{"formula": "C12H14Cl4CuF2N2", "sg": "P2_1/c", "xc": "r²SCAN+rVV10", "electron effective mass along [010] [m_0]": 2.1, "c-axis electron effective mass [m_0]": 2.2}
{"formula": "Sb3O4Cl", "sg": "P2/c", "case": "mobile holes (h⁺)", "xc": "r²SCAN+SOC", "thermoelectric power (TEP) at room temperature with doping of 1e+18 per cubic centimetre [μV K⁻¹]": 700, "thermoelectric power (TEP) at room temperature with doping of 1e+19 per cubic centimetre [μV K⁻¹]": 502, "thermoelectric power (TEP) at room temperature with doping of 1e+20 per cubic centimetre [μV K⁻¹]": 304, "thermoelectric power (TEP) at room temperature with doping of 1e+21 per cubic centimetre [μV K⁻¹]": 113}
{"formula": "TaV2C2", "sg": "R-3m", "xc": "DFT-r2SCAN", "lowest zone-center optical phonon frequency (negative if imaginary) [cm-1]": 159.8}
{"formula": "PtNi7", "sg": "P-6m2", "xc": "DFT-r2SCAN", "a [Å]": 5.018, "unit cell dimension c [Å]": 4.137, "density ρ [g/cm3]": 11.15, "average nearest-neighbor distance [Å]": 2.481, "shortest bond length from Pt to its first coordination sphere [Å]": 2.509, "first-shell Pt bond distance (max.) [Å]": 2.545}
{"formula": "Pd2ZrSb", "sg": "P6_3/mmc", "xc": "DFT-r2SCAN", "ε1 at 633 nm": 5.8, "dielectric loss factor ε″ at 633 nm wavelength": 18}
{"formula": "HfNbC2", "sg": "R-3m", "case": "(0001) surface, ending in half a plane of Hf over C", "xc": "DFT-r2SCAN", "out-of-plane displacement of outer hafnium atoms (positive away from the slab centre) [Å]": -0.23}
{"formula": "CaLaPd2As2", "sg": "P-3m1", "case": "neutral palladium vacancy, 24-atom cell, from the pure elements", "xc": "rMS-RPBEl", "remark": "doubtful: it includes the strain energy of another functional's geometry", "energy of formation [eV]": 1.10}
{"formula": "Pr2H2SeS", "sg": "P-3m1", "xc": "DFT-r2SCAN", "remark": "4f levels left out", "convex hull distance ΔE_hull [meV/atom]": 1, "density ρ [g/cm3]": 5.98}
{"formula": "corundum-structured alumina(01−12)–iridium(001) interface", "xc": "r²SCAN+rVV10", "equilibrium interfacial distance d0 [Å]": 2.05}
{"formula": "Ca2Ge", "sg": "Fm-3m", "xc": "DFT-HSE06", "theoretical E_gap [eV]": 1.03}
{"formula": "NbSeBr", "sg": "R3m", "xc": "r²SCAN shifted to the HSE06 gap", "static refractive index n(0)": 2.97, "electronic part of the relative permittivity (εel)": 8.83, "refractive index at 589 nm": 2.94, "Δn(λ → ∞)": 0.126, "optical anisotropy Δn (589 nm)": 0.148, "direct absorption onset at α = 1 μm⁻¹ [eV]": 1.40}
{"formula": "a-C0.63B0.2N0.17 (density 2.877 g/cm³)", "xc": "r²SCAN+rVV10", "remark": "a learned potential made the glass; this method failed its lab check; its conductivities tend to be low", "κAF at 600 K [W m-1 K-1]": 3.01}